First-principles data

formula & space group & functional & remark & energy of mixing from In6NP3As2 and In6NSb3As2 in the Cm structure [meV/atom] \\
\hline
In6NSb2PAs2 & Cm & HSE06 & doubtful: it includes the strain energy of another functional's geometry & 9.830 \\